Simulation summary

[DFT-r2SCAN] Mn2VO5 (C2/c): net magnetic moment = 0.00 μB/formula unit
[DFT-r2SCAN] Sc2W3O12 (P2_13): net magnetic moment = 0.00 μB/formula unit
[r2SCAN+U] CsBaNiO3 (P21/m): net magnetic moment = 0.00 μB/formula unit
[HISS] MgV2Cl6 (C2/m) (remark: not the ground state): net magnetic moment = 6.00 μB/formula unit
[DFT-r2SCAN] TlCu4S3 (P4/mmm): net magnetic moment = 0.00 μB/formula unit
[rev-vdW-DF2] TlBiF4 (P2_1/m): net magnetic moment = 0.00 μB/formula unit
[r2SCAN+U] Ge2Mo2O7 (C2/m): net magnetic moment = 0.00 μB/formula unit
[DFT-r2SCAN] RaBaPb2 (Amm2): net magnetic moment = 0.00 μB/formula unit
[r2SCAN+rVV10] Ta2WVS8 (P3m1) (remark: doubtful; another spin order may be lower): net magnetic moment = 0.94 μB/formula unit
[DFT-HSE06] Mn2Fe3GaS8 (R-3m) (remark: another spin order may be lower): net magnetic moment = 13.00 μB/formula unit
[HSEsol] Y7CuIn8Te16 (Cm): net magnetic moment = 0.00 μB/formula unit
[DFT (LDA)] LaMg2 (Fd-3m): net magnetic moment = 0.00 μB/formula unit